CdMg2O3 (space group P3m1) was studied in DFT (PBEsol), where its formation energy equals -2.06 eV/atom.
the iridium silicide Ir3Si4 (space group R-3m) was studied in MACE-MPA-0 (machine-learned potential), where its formation energy equals -0.52 eV/atom.
the Ta-Nb compound Ta7Nb5 (space group Cmmm) was studied in r2SCAN meta-GGA, where its formation energy equals 0.00 eV/atom.
Within DFT (PBEsol), the platinum aluminum germanide PtAlGe (space group F-43m) is found to have a formation energy of -0.67 eV/atom.
Within r2SCAN+U, the manganese iron oxide MnFeO2 (space group I-42d) is found to have a formation energy of -1.66 eV/atom.
the Mn-Fe-Pd-Ni compound MnFePd2Ni4 (space group Pm) was studied in DFT-LDA (remark: doubtful: it includes the strain energy of another functional's geometry), where its formation energy equals 0.00 eV/atom.
Within r2SCAN+U, Mo2O11P3 (space group C2) is found to have a formation energy of -2.32 eV/atom.
the Mg-Au-Zn-Al compound MgAu2ZnAl (space group P3m1) was studied in DFT (PBEsol), where its formation energy equals -0.41 eV/atom.